Cd2UO5 (C2/c), conduction electrons
functional: r²SCAN + spin-orbit coupling
remark: The electrons are so heavy that they may hop rather than move in bands, which the calculation assumes
Seebeck coefficient at 300 K (doping 1e+18 per cm³): -799 μV/K
Seebeck coefficient at 300 K (doping 1e+19 per cm³): -601 μV/K
Seebeck coefficient at 300 K (doping 1e+20 per cm³): -402 μV/K
Seebeck coefficient at 300 K (doping 1e+21 per cm³): -198 μV/K

C11H9CuIN3O (P-1), p-type conduction
functional: r²SCAN + spin-orbit coupling
remark: The undoped crystal's own electrons and holes change the coefficient by 10 μV/K or more up to 10¹⁹ per cm³ at 900 K, and the second set's often at heavier doping and lower temperature too. Those values, of which some even have their sign reversed, hang on the gap, and on giving electrons and holes the same relaxation time. r2SCAN usually makes a gap too narrow. HSE06 gives these bands a gap of 2.62 eV; The holes are so heavy that they may hop rather than move in bands, which the calculation assumes
Seebeck coefficient at 300 K (doping 1e+18 per cm³): 697 μV/K
Seebeck coefficient at 300 K (doping 1e+19 per cm³): 498 μV/K
Seebeck coefficient at 300 K (doping 1e+20 per cm³): 298 μV/K

Na5Y4Si4O16F (I-4), conduction electrons
functional: r²SCAN + spin-orbit coupling
Seebeck coefficient at 300 K (doping 1e+18 per cm³): -412 μV/K
Seebeck coefficient at 300 K (doping 1e+19 per cm³): -221 μV/K
Seebeck coefficient at 300 K (doping 1e+20 per cm³): -73 μV/K

wurtz-kesterite Li2ZnSnSe4, conduction electrons
functional: r²SCAN + spin-orbit coupling
Seebeck coefficient at 300 K (doping 1e+18 per cm³): -358 μV/K
Seebeck coefficient at 300 K (doping 1e+19 per cm³): -179 μV/K
Seebeck coefficient at 300 K (doping 1e+20 per cm³): -107 μV/K
Seebeck coefficient at 300 K (doping 1e+21 per cm³): -55 μV/K

CuH10C10P2O2I (C2), p-type conduction
functional: r²SCAN + spin-orbit coupling
Seebeck coefficient at 300 K (doping 1e+18 per cm³): 627 μV/K
Seebeck coefficient at 300 K (doping 1e+19 per cm³): 429 μV/K
Seebeck coefficient at 300 K (doping 1e+20 per cm³): 229 μV/K
Seebeck coefficient at 300 K (doping 1e+21 per cm³): 21 μV/K

Pb2(BO3)Br (P321), p-type conduction
functional: r²SCAN + spin-orbit coupling
Seebeck coefficient at 300 K (doping 1e+18 per cm³): 638 μV/K
Seebeck coefficient at 300 K (doping 1e+19 per cm³): 441 μV/K
Seebeck coefficient at 300 K (doping 1e+20 per cm³): 253 μV/K
Seebeck coefficient at 300 K (doping 1e+21 per cm³): 110 μV/K

CaSn2F6 (P-1), electrons
functional: r²SCAN + spin-orbit coupling
Seebeck coefficient at 300 K (doping 1e+18 per cm³): -558 μV/K
Seebeck coefficient at 300 K (doping 1e+19 per cm³): -360 μV/K
Seebeck coefficient at 300 K (doping 1e+20 per cm³): -170 μV/K
Seebeck coefficient at 300 K (doping 1e+21 per cm³): -66 μV/K

K2Al2O3F2 (C2/m), p-type conduction
functional: HSE06 + spin-orbit coupling
Seebeck coefficient at 300 K (doping 1e+18 per cm³): 672 μV/K
Seebeck coefficient at 300 K (doping 1e+19 per cm³): 474 μV/K
Seebeck coefficient at 300 K (doping 1e+20 per cm³): 276 μV/K
Seebeck coefficient at 300 K (doping 1e+21 per cm³): 88 μV/K

Cs2PdI2Br4 (I4/mmm), holes
functional: r²SCAN + spin-orbit coupling
remark: The undoped crystal's own electrons and holes change the coefficient by 10 μV/K or more up to 10¹⁹ per cm³ at 600 K and up to 10²⁰ at 900 K, and the second set's often at heavier doping and lower temperature too. Those values, of which some even have their sign reversed, hang on the gap, and on giving electrons and holes the same relaxation time. r2SCAN usually makes a gap too narrow. HSE06 gives these bands a gap of 1.02 eV
Seebeck coefficient at 300 K (doping 1e+18 per cm³): 522 μV/K
Seebeck coefficient at 300 K (doping 1e+19 per cm³): 327 μV/K
Seebeck coefficient at 300 K (doping 1e+20 per cm³): 160 μV/K
Seebeck coefficient at 300 K (doping 1e+21 per cm³): 58 μV/K

NaBeAs (P6_3/mmc), conduction electrons
functional: r²SCAN + spin-orbit coupling
Seebeck coefficient at 300 K (doping 1e+18 per cm³): -601 μV/K
Seebeck coefficient at 300 K (doping 1e+19 per cm³): -404 μV/K
Seebeck coefficient at 300 K (doping 1e+20 per cm³): -214 μV/K
Seebeck coefficient at 300 K (doping 1e+21 per cm³): -78 μV/K

Ag2Al2TeS3 (C2), holes
functional: r²SCAN + spin-orbit coupling
Seebeck coefficient at 300 K (doping 1e+18 per cm³): 704 μV/K
Seebeck coefficient at 300 K (doping 1e+19 per cm³): 506 μV/K
Seebeck coefficient at 300 K (doping 1e+20 per cm³): 313 μV/K
Seebeck coefficient at 300 K (doping 1e+21 per cm³): 142 μV/K

CaMg2SbAs (P3m1), p-type conduction
functional: HSE06 + spin-orbit coupling
Seebeck coefficient at 300 K (doping 1e+18 per cm³): 399 μV/K
Seebeck coefficient at 300 K (doping 1e+19 per cm³): 219 μV/K
Seebeck coefficient at 300 K (doping 1e+20 per cm³): 93 μV/K
Seebeck coefficient at 300 K (doping 1e+21 per cm³): 25 μV/K